Calculations on rhombohedral cesium hexafluoroosmate(V) (R$\bar{3}$m) with B1WC yield a unit-cell volume (hexagonal axes, 24 atoms) of 456.6 Å³. With PET-OMat-S (machine-learned potential), we obtain for hexagonal Nb$_{5}$C$_{6}$ (P6$_{3}$/mcm) a unit cell volume of 268.1 Å³ and a number of formula units Z of 2.